We ran HSE06 hybrid DFT on VRb2F4 (I4/mmm, No. 139) (-0.5% biaxial strain in the (001) plane) and found that its unit-cell parameter a is 4.168 Å, its length of lattice vector c is 13.99 Å, its crystal density is 4.071 g/cc, its mean distance to the closest neighbouring atom is 2.304 Å, its d_min(V–first shell) is 2.084 Å and its largest V–ligand distance in the first coordination shell is 2.094 Å.